## Pb4CdTe2Se3 (Cm)
GGA-PBEsol results
cell volume V (20 atoms): 590.1 Å³

## BiLaO3 (R3c)
B3LYP results
volume of the unit cell (hexagonal axes): 602.4 Å³
number of formula units Z: 6
volume per atom: 20.08 Å³

## HfS2Se2V (P-3m1)
rVV10 results
unit cell volume (6 atoms): 132.2 Å³

## HfZr2TiN4 (P2/m)
PET-OMAD-S (machine-learned potential) results
cell volume V: 88.75 Å³
number of formula units Z: 1

## O14P4RbRu2 (P-1)
r2SCAN meta-GGA results
unit cell volume: 265.7 Å³
number of atoms in the cell: 21

## Ba2BrInO3 (P4/nmm)
MS1 results
cell volume V (14 atoms): 289.3 Å³

## BH5Na2 (Pmc21)
r2SCAN meta-GGA results
cell volume: 184.5 Å³
number of atoms in the cell: 16

## TaTi (P4/mmm)
EAM (force field) results
cell volume V: 143.1 Å³
number of atoms in the cell: 8

## SeSr4Te3 (Cmmm)
PET-OMAD-S (machine-learned potential) results
cell volume V: 550.1 Å³
number of atoms in the cell: 16
volume per atom: 34.38 Å³

## Ge2NiO6 (P42/mnm)
r²SCAN+rVV10 results
cell volume V (Z = 2): 162.5 Å³

## HfPt8 (I4/mmm)
r2SCAN meta-GGA results
unit-cell volume: 281.7 Å³
number of atoms in the cell: 18
volume per atom: 15.65 Å³

## Li4N6Sn2Sr3 (C2/m)
HSE06 hybrid DFT results
unit cell volume: 432.4 Å³
number of atoms in the cell: 30

## cupric molybdate (Cmcm)
r2SCAN meta-GGA results
volume of the unit cell: 306.2 Å³
number of atoms in the cell: 24

## HoRu2Ge2 (I4/mmm)
GGA-PBEsol results
volume of the unit cell (10 atoms): 173.9 Å³

## Mo2CrS2Se4 (P3m1)
r²SCAN+rVV10 results
remark: not the ground state; doubtful
unit cell volume (9 atoms): 177.5 Å³

## CSnY3 (Pm-3m)
r²SCAN-L results
unit-cell volume: 115.9 Å³
number of atoms in the cell: 5
volume per atom: 23.17 Å³

## BiCaLi (Pnma)
PET-OMAD-S (machine-learned potential) results
volume of the unit cell (Z = 4): 302.0 Å³

## BaCuFGe (P4/nmm)
GGA-PBEsol results
unit cell volume: 162.3 Å³
number of formula units Z: 2

## NbRu4Y3 (P4/mmm)
PET-OMat-S (machine-learned potential) results
cell volume V (Z = 1): 150.0 Å³

## GeSnTe2 (R-3m)
mBEEF results
cell volume V (hexagonal axes): 687.6 Å³
number of atoms in the cell: 24
volume per atom: 28.65 Å³

## InScO3 (C2/m)
MACE-MPA-0 (machine-learned potential) results
cell volume: 260.7 Å³
number of formula units Z: 4
volume per atom: 13.04 Å³

## Al7Bi3P2Sb2 (Cm)
GGA-PBEsol results
conventional cell volume (Z = 2): 766.2 Å³

## AgMo (Pm-3m)
mBEEF results
conventional cell volume: 32.28 Å³
number of formula units Z: 1

## GeNbSb (P4/nmm)
PET-OMat-S (machine-learned potential) results
unit cell volume: 117.1 Å³
number of atoms in the cell: 6